DFT results

According to r²SCAN, La₅AlSi₂O₁₃ (Pm) has a shear modulus of 55.9 GPa, a Young's modulus of 146 GPa, a Poisson ratio of 0.31, a density of 5.49 g/cm³, a hydrostatic bulk modulus of 127 GPa and a universal anisotropy index of 0.08.

According to r²SCAN+rVV10, Sr₆Sn₂NSe (Fm-3m) has an interband ε2 (3 eV) of 16 and an interband ε2 (5 eV) of 2.6.

At the r²SCAN level, BaPtZn₄ (Pmma) shows a states at Fermi level with spin-orbit coupling of 0.48 per eV per atom.

At the r²SCAN level, Pd₁₅Bi₄Sb (P4/mmm) shows a mean Bader basin volume (Pd) of 16.5 Å³, a mean Bader basin volume (Bi) of 19.0 Å³ and a mean Bader basin volume (Sb) of 17.3 Å³.

According to r²SCAN+D4, Pt₃Se₄ (R-3m) has a density of 10.63 g/cm³, an energy above competing phases of 26 meV/atom and a states at Fermi level of 0.31 per eV per atom.

According to HSE06, P on Si's site next to interstitial F in 4H-SiC (P63mc) has a binding energy (positive if they attract) (P_Si(+1) + F_i(+1) → P_Si–F_i(+2)) of -0.40 eV and a binding energy (positive if they attract) (P_Si(+1) + F_i(-1) → P_Si–F_i(0)) of 0.37 eV.

According to r²SCAN, HfPtZn2 (F-43m) has a density of 13.19 g/cm³, an energy above competing phases of 79 meV/atom, a cohesive energy of 4.36 eV/atom and a states at Fermi level of 0.40 per eV per atom.

According to HSE06+SOC, the interface of MgZnO (Mg fraction 0.25) with ZnO, coherently strained to (0001)-oriented GaN (remark: this method failed a lab check: barrier for holes) has a hole barrier from the first layer into the second of -0.225 eV.

According to PBEsol, BaIn₂O₄ (Fd-3m) (external pressure of 1.5 GPa) has a static dielectric constant of 11.

At the SCAN+rVV10 level, a (11-20) slab of Ga₂Al₂NP₃ (P3m1) (thickness t = 9.2 Å) shows a surface ionization energy of 5.6 eV.

At the r²SCAN with HSE06 band edges level, interstitial Te in V2Te2O9 (P21/c) shows a transition level above valence band (+4/+3) of 1.88 eV and a transition level below conduction band (+4/+3) of 1.36 eV.

At the r²SCAN level, MgRuB₄ (Pbam) shows a resistivity times mean free path along worst axis of 46.6 ×10⁻¹⁶ Ω m².

According to r²SCAN+U, CuNi₃O₆ (Cmmm) has a permittivity at 633 nm (ε1) of 5.3 and a permittivity at 633 nm (ε2) of 12.

At the r²SCAN+rVV10 level, Ag₄HfTe₄ (I-42m) shows a rms displacement at 298 K (Ag, c) of 0.168 Å, a rms displacement at 298 K (Ag, perpendicular to c) of 0.174 Å, a rms displacement at 298 K (Hf, c) of 0.103 Å, a rms displacement at 298 K (Hf, perpendicular to c) of 0.102 Å, a rms displacement at 298 K (Te, c) of 0.147 Å and a rms displacement at 298 K (Te, perpendicular to c) of 0.143 Å.

According to r²SCAN+U, BaLaCuRuO₆ (I-4) has a largest spin moment within a sphere of 1.49 μB.

According to r²SCAN+rVV10, Sr₂AgAu₃Sb₄ (P-4m2) has a unscreened plasma energy of free electrons of 4.11 eV, a least unscreened plasma energy over polarisations of 2.43 eV, a lowest plasmon of 12.13 eV, a sunlight absorbed by an opaque piece of 49 %, a daylight through a 10 nm film of 27 % and a width of hyperbolic range of 0.14 eV.